r2SCAN+rVV10 run on titanium tritelluride (space group #11) finished: unit cell volume (Z = 2) = 218.9 Å³, volume per atom = 27.36 Å³
rMS-RPBEl run on Nb₂MoTaTi₂C₆ (space group #5) finished: unit cell volume (24 atoms) = 257.0 Å³
PET-OMAD-S (machine-learned potential) run on ordered NaBr₀.₂₅Cl₀.₇₅ (space group #221) finished: unit cell volume (8 atoms) = 185.2 Å³
rVV10 run on HfWTe₄ (space group #8) finished: unit cell volume = 337.8 Å³, number of formula units Z = 2
PBEsol run on CuCo₂Li₃O₆ (space group #12) finished: unit cell volume = 195.8 Å³, number of formula units Z = 2
PBEsol run on Ni2CuSe6 (space group C2/m) finished: unit cell volume (18 atoms) = 313.0 Å³
MS-B86bl run on Sr₃AsClBr₂ (space group #123) finished: unit cell volume = 249.6 Å³, number of formula units Z = 1, volume per atom = 35.66 Å³
PBEsol run on Sc3CoC4 (space group Immm) finished: unit cell volume = 172.2 Å³, number of formula units Z = 2
r²SCAN run on InRu₅Sc₄ (space group #166) finished: unit cell volume (hexagonal axes) = 489.3 Å³, number of atoms in the cell = 30
PBEsol run on Cu₄Si (space group #87) finished: unit cell volume = 114.5 Å³, number of formula units Z = 2
PBE run on Cr₄CuMgSe₈ (space group #216) finished: unit cell volume = 1187 Å³, number of atoms in the cell = 56
PBE run on strontium titanium trioxide (space group #74) finished: unit cell volume = 244.5 Å³, number of atoms in the cell = 20
PBE+U run on VZn₂O₄ (space group #74) finished: unit cell volume (28 atoms) = 310.8 Å³
HSE06+D3 run on S₁₂CO₂ (space group #166) finished: unit cell volume (hexagonal axes, Z = 3) = 1101 Å³
r²SCAN run on Al₁₂Si (space group #204) finished: unit cell volume (Z = 2) = 430.8 Å³, volume per atom = 16.57 Å³
PW91 run on wurtzite boron nitride finished: unit cell volume = 23.82 Å³, number of atoms in the cell = 4